{"formula": "β-PbO₂", "xc": "SevenNet-0 (machine-learned potential)", "conventional cell volume [Å³]": 88.62, "number of formula units Z": 2, "volume per atom [Å³]": 14.77}
{"formula": "SrCaHf₂O₆", "sg": "P4/mmm", "xc": "PBE", "conventional cell volume [Å³]": 139.9, "number of atoms in the cell": 10}
{"formula": "TiIrCuIn", "sg": "F-43m", "xc": "r2SCAN", "conventional cell volume [Å³]": 248.7, "number of atoms in the cell": 16, "volume per atom [Å³]": 15.54}
{"formula": "Ca5Au5Zn2", "sg": "C2/m", "xc": "r2SCAN", "conventional cell volume [Å³]": 567.8, "number of formula units Z": 2}
{"formula": "AgAlTe₂", "sg": "I4̄2d", "xc": "r2SCAN", "conventional cell volume [Å³]": 491.7, "number of formula units Z": 4}
{"formula": "HfTaAsP", "sg": "P6̄m2", "xc": "r2SCAN", "conventional cell volume (Z = 2) [Å³]": 142.2}
{"formula": "EuNiN", "sg": "P4₂/mmc", "xc": "r2SCAN", "conventional cell volume (Z = 2) [Å³]": 93.30, "volume per atom [Å³]": 15.55}
{"formula": "ZnCuSi", "sg": "F-43m", "xc": "r2SCAN+D3(BJ)", "conventional cell volume (12 atoms) [Å³]": 176.5}